Simulation summary

[rVV10] BiSeBr (P21/m), +3.38% shear strain between [010] and [100]: lowest optical-branch frequency at the BZ center (negative for an imaginary mode) = 26.79 1/cm
[MACE-MPA-0 (machine-learned potential)] Nb4BSi (P4/mcc): lowest optical-branch frequency at the BZ center (negative for an imaginary mode) = -80.98 1/cm
[r²SCAN] Sc2OsTl (P4/mmm): imaginary part of the interband dielectric function at 0.5 eV = 42, imaginary part of the interband dielectric function at 0.75 eV = 17, imaginary part of the interband dielectric function at 1 eV = 9.5, imaginary part of the interband dielectric function at 1.25 eV = 12, imaginary part of the interband dielectric function at 1.5 eV = 31, imaginary part of the interband dielectric function at 2 eV = 25
[r²SCAN] CuGa3As2Te2 (P-4m2), +1% biaxial strain in the (110) plane: lowest optical-branch frequency at the BZ center (negative for an imaginary mode) = 50.26 1/cm
[r²SCAN] AcMgON (Pca21): Bader volume averaged over Mg sites = 5.2 Å3, Bader volume averaged over Ac sites = 23.8 Å3, Bader volume averaged over O sites = 17.9 Å3, Bader volume averaged over N sites = 19.6 Å3
[SevenNet-l3i5+D3(BJ) (machine-learned potential)] InAl4P5 (Cm), Mg substituting for In, 1 in 5: substitution energy E_sub = -0.46 eV
[r2SCAN+rVV10] Ag2SnTe2Se (Cmc21): density of states effective mass for electrons = 0.065 m₀, electron effective density of states (Nc) at room temperature = 4.2e+17 cm⁻³, E_CB2 − E_CB1 = 0.71 eV, hole effective mass = 1.2 m₀, hole density-of-states effective mass = 2.1 m₀, effective density of states in the valence band at room temperature = 7.5e+19 cm⁻³
[r2SCAN+rVV10] KTlBeBr4 (P21/m): energy above the convex hull = 0.0 meV per atom, cohesive energy per atom = 3.24 eV/atom, D_calc = 4.59 g/cc, formation energy with SOC = -1.340 eV/atom
[PET-OMat-S (machine-learned potential)] YAlGaN3 (Imm2) (remark: without LO-TO splitting): ω_max(Γ) = 608 1/cm
[GGA-PBEsol] CaPdTe (F-43m): isotropic shear modulus μ (Hill approximation) = 32.92 GPa, Young's modulus E in the Hill approximation = 85.48 GPa, C11 = 111.2 GPa, C12 = 50.44 GPa, C44 = 34.74 GPa, VRH Poisson's ratio = 0.298
[r2SCAN with hybrid band edges] interface between a-AlBO3 and gallium nitride (remark: a learned potential made the glass): valence band offset ΔEv (positive if lower in the insulator) = 1.738 eV
[r²SCAN] Ti4NiPd (P4/mmm): CIELAB lightness = 82, redness (a*) = -2, b* coordinate in CIELAB colour space = 5, chroma in the CIE L*a*b* colour space = 5
[r2SCAN+rVV10] Cs3IBr (P2_1/m): net spin moment μS from a spin-orbit calculation = 0.41 μB per formula unit
[r²SCAN] NaLaEuH6 (P3), 151Eu Mössbauer effect: europium isomer shift referenced to EuF3 = -10.0 mm/s, Eu quadrupole coupling constant = -2.53 mm/s, Vzz(Eu) = -2.01 ×10²¹ V/m², europium electric field gradient (EFG) asymmetry parameter = 0.00
[r2SCAN+rVV10] K2Li2ThSe4 (C2/m): Li–Se nearest-neighbor distance = 2.56 Å, Th–Se nearest-neighbor distance = 2.90 Å, K–Se nearest-neighbor distance = 3.37 Å
[HSE] MoNiSi (Pnma), (001) surface plane, 10.4 Å film: electronic density of states near the Fermi level (within about 0.2 eV) = 0.514 states/eV per atom